## Ga6Mg2Sc (P6/mmm, no. 191)
r2SCAN meta-GGA results
shear modulus: 24.5 GPa
Young's modulus: 65.9 GPa
Poisson ratio: 0.34
density: 5.32 g/cm³
hydrostatic bulk modulus: 68.7 GPa
universal anisotropy index: 0.41

## CuNiSc2 (Fm-3m, no. 225)
r2SCAN meta-GGA results
volume: 16.2 Å³/atom

## C8H14N2O2 (P-1, no. 2)
r2SCAN+rVV10 results
distance to the next valence band: 0.00 eV

## Ga3PdSc (Pm-3m, no. 221)
r2SCAN meta-GGA results
field gradient Vzz (Sc): 3.24 ×10²¹ V/m²
field gradient's asymmetry (Sc): 0.00
quadrupole coupling size (Sc): 17.2 MHz
highest NQR line (Sc): 3.69 MHz
field gradient Vzz (Pd): 2.64 ×10²¹ V/m²
field gradient's asymmetry (Pd): 0.00

## Mg5TeSe4 (I-4m2, no. 119)
HSEsol results
formation energy: -1.32 eV/atom

## B20 iron germanide
r2SCAN meta-GGA results
formation energy: 0.11 eV/atom

## RuNi6Ca3B2 (R-3m, no. 166)
r2SCAN meta-GGA results
mean Bader charge (Ca): 1.28 e
mean Bader charge (Ni): -0.37 e
mean Bader charge (Ru): -0.98 e
mean Bader charge (B): -0.31 e

## Ru3Co5Ni2 (Amm2, no. 38)
SevenNet-l3i5 (machine-learned potential) results
volume: 11.7 Å³/atom

## C15H18ClNO2 (P21, no. 4)
r2SCAN+rVV10 results
energy above hull: 174 meV/atom
cohesive energy: 4.78 eV/atom
density: 1.46 g/cm³

## BeAg2SiS4 (I-4, no. 82), free holes
r2SCAN + spin-orbit coupling results
highest power factor over relaxation time (300 K): 25 ×10¹⁰ W/(m K² s)
highest power factor over relaxation time (600 K): 47 ×10¹⁰ W/(m K² s)
highest power factor over relaxation time (900 K): 54 ×10¹⁰ W/(m K² s)

## Co3RhBi4 (P-3m1), double counting: fixed, bands: r2scan, kelvin: 600
r2SCAN+DMFT at 600 K with a fixed double counting, paramagnetic results
paramagnet's gap by DMFT: 0.0 eV
paramagnet's largest lasting local moment along one axis by DMFT: 0.74 μB
largest instantaneous local moment along one axis by DMFT: 1.53 μB

## AlNi2Lu2 (Immm, no. 71)
r2SCAN meta-GGA results
plasma frequency: 4.29 eV
rms Fermi velocity: 4.90 ×10⁵ m/s
resistivity times mean free path: 13.9 ×10⁻¹⁶ Ω m²
lowest plasma frequency: 2.80 eV
highest plasma frequency: 5.60 eV
resistivity times mean free path along best axis: 9.28 ×10⁻¹⁶ Ω m²

## In3PtMg6 (Pnnm, no. 58)
r2SCAN meta-GGA results
electrons per atom (filled shells, Pt 5d): 9.5
band centre from the Fermi level (filled shells, Pt 5d): -3.43 eV
electrons per atom (filled shells, In 5s): 1.5
band centre from the Fermi level (filled shells, In 5s): -5.47 eV
electrons per atom (filled shells, In 5p): 3.0
band centre from the Fermi level (filled shells, In 5p): -2.71 eV

## ZnNi10P3 (P-3m1, no. 164)
r2SCAN meta-GGA results
remark: metallic, and in good metals electrons carry most of the heat
bulk over shear modulus: 3.20
longitudinal sound speed: 6.08 km/s
transverse sound speed: 2.86 km/s
mean sound speed: 3.22 km/s
Debye temperature: 431 K
minimum lattice thermal conductivity: 1.3 W/(m K)

## Be2SnSiP4 (I-4), (001) surface, ending in half a plane of BeSn over 2 P, from the bulk band edges
HSE06 hybrid DFT results
surface ionization energy: 5.23 eV

## ZrCu5 on SiGe(001)
r2SCAN meta-GGA results
interface energy: 0.26 J/m²